First-principles data

Formula  Symmetry  Method  Mean atomic volume [A^3/atom]
monoclinic Dy1 Ho2 O6 Rb3  C2/m  r²SCAN  16.9